Calculated properties

r²SCAN+D3(BJ) gives the (010) monoclinic Ca5As4P4 surface [C2/m] (18.1 Å thick) a surface energy γ of 0.81 J/m2.
HSEsol+SOC gives the (001) triclinic KGeTe3 surface [P-1] (6.5 Å thick) (remark: doubtful: it includes the strain energy of another functional's geometry) a surface energy γ of 0.28 J/m2.
r²SCAN gives the (102) monoclinic Ti3Nb2Mo surface [P21/m] a surface energy γ of 2.25 J/m2.
r²SCAN+rVV10 gives the (1-10) face of triclinic (C2H6)(CH4)(HCl)2(PBrF2) [P-1] (remark: perhaps lowered by a distortion) a surface energy γ of 0.09 J/m2.
r²SCAN+rVV10 predicts that the (101) CdSnP2 chalcopyrite surface has a surface energy γ of 0.82 J/m2.
r²SCAN gives the (111) surface of Sr(SCN)2 [C2/c] (ending in S over C) a surface energy γ of 0.22 J/m2.
r²SCAN+rVV10 gives the (10-14) rhombohedral Li3SrCuTe3 surface [R3m] a surface energy γ of 0.36 J/m2.
RPBE predicts that the (103) orthorhombic Ga2SbTe3 surface [Immm] has a surface energy γ of 0.06 J/m2.
r²SCAN gives the (001) surface of Ag2CuTaTe4 [P-42m] a surface energy γ of 0.35 J/m2.
r²SCAN gives the (102) tetragonal Sc2PdAl surface [P4/mmm] a surface energy γ of 1.33 J/m2.
r²SCAN gives the (100) tetragonal Ta2B surface [I4/mcm] (top layer Ta, then B) a surface energy γ of 4.14 J/m2.
r²SCAN+rVV10 predicts that the (10-10) trigonal Ag2Sn surface [P-3m1] has a surface energy γ of 0.72 J/m2.